Calculated properties

ordered WS1.5Te0.5, vanadium dopant on a tungsten site (next to 5 S and 1 Te) in a sheet, 1/12 substitution / DFT-LDA (remark: doubtful) / work function 5.92 eV
Sc9Ga3O2 (P-3m1, no. 164), (10-10)-oriented surface, terminated by ScGa over 2 Sc / DFT (r2SCAN) / work function 3.50 eV
TaCo2Te3 (P21/m), sheet, 2 layers / r2SCAN+rVV10 / work function 4.52 eV
Hg2TlBi2 (I4/mmm, no. 139), (101)-oriented surface / r2SCAN+rVV10 / work function 4.27 eV
CsCl-type LaHg (Pm-3m), (110) surface, ending in LaHg over LaHg / DFT (r2SCAN) / work function 2.97 eV
MgTiIrAl (F-43m, no. 216), (110)-oriented surface, film thickness 13.1 Å / r2SCAN+SOC / work function 4.15 eV
FeCo3 (P4/mmm, no. 123), (001)-oriented surface, terminated by Co over Co and Co / DFT (r2SCAN) / work function 3.94 eV
α-MoSi2 (I4/mmm, no. 139), (110)-oriented surface, terminated by MoSi2 over MoSi2 / DFT (r2SCAN) / work function 4.09 eV; vs measured: MoSi2 (I4/mmm): work function = 4.5 eV (approximate mid-value of reported values)
NbN (R-3m, no. 166), (01-12)-oriented surface / DFT (PBEsol) / work function 3.46 eV; vs measured: NbN (phase not stated): work function = 3.92 eV
CaScTiPt2 (I-4m2, no. 119), (100)-oriented surface, film thickness 13.1 Å / DFT (PBEsol) / work function 3.47 eV
PrOsPO (P4/nmm, no. 129), (101)-oriented surface, terminated by P over OsO / DFT (r2SCAN) / work function 4.32 eV
Ba6SnO2 (C2/m, no. 12), (111)-oriented surface / r2SCAN+rVV10 / work function 2.44 eV
MgTeMoO6, V substituting for Mo in a sheet, 1 in 4 / BEEF-vdW (remark: doubtful) / work function 8.13 eV
Ru2Ir3Zn (P4/mmm, no. 123), (110)-oriented surface, film thickness 7.6 Å / vdW-DF-cx / work function 5.29 eV
Rb3Te (Pnma, no. 62), (010)-oriented surface / DFT (r2SCAN) / work function 2.08 eV
Sc2WC2 (C2/c, no. 15), (11-1)-oriented surface / DFT (r2SCAN) / work function 3.65 eV
Li3Al (Pm-3m), (221) surface / DFT (r2SCAN) / work function 2.99 eV
Ni2TiSi (P6_3/mmc, no. 194), (10-13)-oriented surface, NM calculation / DFT (r2SCAN) / work function 4.29 eV
SrRuO3 (C2/m, no. 12), (31-2)-oriented surface, terminated by SrRuO3 over SrRuO3 / DFT (r2SCAN) / work function 3.17 eV; vs measured: SrRuO3 (perovskite, Pnma): work function = 5.2 eV
Zr5Al3C (P6_3/mcm, no. 193), (11-22)-oriented surface / DFT (r2SCAN) / work function 3.62 eV
Hf2Zr2N3 (C2/m, no. 12), (101)-oriented surface / DFT (r2SCAN) / work function 2.92 eV
Zr6Zn5Ga (Immm, no. 71), (011)-oriented surface, terminated by Zn over Zr, Zn, Zr and Ga / DFT (r2SCAN) / work function 3.79 eV
Nb2Pt3 (Immm, no. 71), (110)-oriented surface, terminated by Nb2Pt3 over Nb2Pt3 / DFT (r2SCAN) / work function 4.86 eV
Ag2CuIn4 (C2/m, no. 12), (110)-oriented surface, film thickness 4.1 Å / DFT (PBEsol) / work function 4.11 eV